crystal, space group, method, result
tetragonal CoFeAlO4, P41, r2SCAN+U, O 2p orbital occupancy per atom 5.2; occupied O 2p band centre relative to the VBM -3.89 eV
LaY3Se6, P21/m, r2SCAN+rVV10, La 5d orbital occupancy per atom 1.8; La 4f orbital occupancy per atom 0.2; occupied La 4f band centre relative to the VBM -1.66 eV; Y 4d orbital occupancy per atom 1.7; Se 4p orbital occupancy per atom 4.7; occupied Se 4p band centre relative to the VBM -2.26 eV